Simulation summary

We ran rev-vdW-DF2 on Ca2Bi2O2Se3 [C2/m] and found that its magnetic moment is 0.00 μB per formula unit.
We ran PBE0 on Cs2TlAlH6 [Fm-3m] and found that its magnetic moment is 0.00 μB per formula unit.
When Ti3NbC4 [Cmmm] is calculated with r2SCAN+rVV10, the magnetic moment is 0.00 μB per formula unit.
We ran DFT-PBE on rock-salt germanium(II) sulfide [Fm-3m] and found that its magnetic moment is 0.00 μB per formula unit.
We ran DFT-r2SCAN on Nb6SiSb [Pm-3] and found that its magnetic moment is 0.00 μB per formula unit.
We ran DFT-r2SCAN on FeRh14Zn [Amm2] and found that its magnetic moment is 0.00 μB per formula unit.
When SrGaGe [P3m1] is calculated with DFT-PBEsol, the magnetic moment is 0.00 μB per formula unit.
We ran DFT-r2SCAN on RbBaFe3O6 [C2221] and found that its magnetic moment is 0.00 μB per formula unit.
We ran DFT-r2SCAN on SrCa2Cu2Si2 [R-3m] and found that its magnetic moment is 0.34 μB per formula unit.
We ran DFT-r2SCAN on ZrSnGe2 [P63/mmc] and found that its magnetic moment is 0.00 μB per formula unit.
When CeNi5Si3 [Cmcm] is calculated with DFT-r2SCAN (remark: the magnetic order is undecided), the magnetic moment is 0.00 μB per formula unit.
We ran vdW-DF2 on Co2InS2 [I4/mmm] (remark: another spin order may be lower) and found that its magnetic moment is 1.54 μB per formula unit.
We ran DFT-r2SCAN on NiRh8 [I4/mmm] and found that its magnetic moment is 0.00 μB per formula unit.
We ran r2SCAN+U on BeMnCl4 [I-4] and found that its magnetic moment is 0.00 μB per formula unit.
When Al8OsW11O48 [P1] is calculated with r2SCAN0, the magnetic moment is 0.00 μB per formula unit.
When CoAu3 [Pm-3m] is calculated with DFT-PBEsol (remark: not the ground state; doubtful), the magnetic moment is 1.69 μB per formula unit.